Simulation summary

1. triclinic LiClO₃ [#1]: DFT (r2SCAN) cell volume 266.6 Å³, number of atoms in the cell 20, volume per atom 13.33 Å³
2. orthorhombic MoP₂ [#36]: DFT (r2SCAN) cell volume V 177.1 Å³, number of atoms in the cell 12, volume per atom 14.76 Å³
3. cubic In₂Ge₂O₇: MACE-MPA-0 (machine-learned potential) conventional cell volume (88 atoms) 961.4 Å³
4. orthorhombic RbSrBr₃ [#63]: r²SCAN+rVV10 conventional cell volume 720.0 Å³, number of atoms in the cell 20
5. CsRbBi2F8 [P2/m]: DFT (PBEsol) unit-cell volume 226.5 Å³, number of formula units Z 1, volume per atom 18.88 Å³
6. orthorhombic Ni₃RhSi₂ [#26]: DFT (r2SCAN) cell volume V 137.6 Å³, number of formula units Z 2
7. triclinic K₈MnGa₄Al₃O₁₆(OH)₄ [#1]: DFT (r2SCAN) unit cell volume (Z = 1) 563.2 Å³, volume per atom 14.08 Å³
8. trigonal Li₂SeCl₆ [#162]: r²SCAN+rVV10 unit-cell volume (Z = 1) 195.8 Å³